SrFeSb<sub>2</sub>O<sub>6</sub> (No. 146) by PBEsol+SOC (remark: another spin order may be lower) => magnetic moment 4.00 μB/formula unit
ScTiCu (No. 189) by hybrid DFT (HSE06) (remark: another spin order may be lower) => total magnetic moment per formula unit 1.26 μB